First-principles data

At the r2SCAN level, monoclinic Sc5NbC4 (space group C2/m, monoclinic) shows a Nb-site V_zz of -3.13 ×10²¹ V/m², a quadrupole asymmetry parameter for niobium of 0.85, a Nb NQCC (absolute value) of 24.2 MHz and a frequency of the uppermost Nb NQR line of 3.78 MHz.